r2SCAN meta-GGA gives the monoclinic CsDyMo2O8 (10-1) surface (space group P2/c) (terminated by a half-occupied layer of O over O) a Δz of surface O (positive away from the slab center) of 0.27 Å. r2SCAN meta-GGA gives orthorhombic ordered In0.5Al0.5As0.25Sb0.75 (space group Pmm2) a calculated Eg^dir of 0.733 eV.